Calculated properties

tin(IV) sulfite in P21/c was studied in r2SCAN, where its enthalpy of formation equals -1.3 eV atom⁻¹.

Pt2Al2GeO6H in P3m1 was studied in r²SCAN+D4, where its enthalpy of formation equals -1.8 eV atom⁻¹.

Zn2La2AsSbO2 in P4mm was studied in PBEsol, where its enthalpy of formation equals -1.8 eV atom⁻¹.

Within r2SCAN, Fe3MgO5 in Cmcm (remark: not the ground state) is found to have an enthalpy of formation of -1.9 eV atom⁻¹.

YCaSe2 in P4/mmm was studied in HSE06, where its enthalpy of formation equals -2.1 eV atom⁻¹.

TiNb3TaN5 in P3m1 was studied in PET-OMat-S (machine-learned potential), where its enthalpy of formation equals -1.2 eV atom⁻¹.

Cd2HgZnS4 in R3m was studied in PET-MAD-S 1.6 (machine-learned potential), where its enthalpy of formation equals -0.7 eV atom⁻¹.

LiGe2P3 in Imm2 was studied in PBEsol, where its enthalpy of formation equals -0.2 eV atom⁻¹.

AlCoFe in I4mm was studied in BEEF-vdW, where its enthalpy of formation equals -0.3 eV atom⁻¹.

RhNiTiMg in F-43m was studied in r2SCAN, where its enthalpy of formation equals -0.5 eV atom⁻¹.

Within r2SCAN, Bi3Mg4K in P4/mmm is found to have an enthalpy of formation of -0.5 eV atom⁻¹.

Sn2RuSc6 in P-62m was studied in r2SCAN, where its enthalpy of formation equals -0.6 eV atom⁻¹.